Calculated properties

PBE run on HfZrTi2Si2Ge2 in Pm finished: cell volume = 269.5 Å³, number of atoms in the cell = 16, volume per atom = 16.84 Å³
r2SCAN run on V4AlGeC2 in P-6m2, #187 finished: cell volume (Z = 1) = 94.32 Å³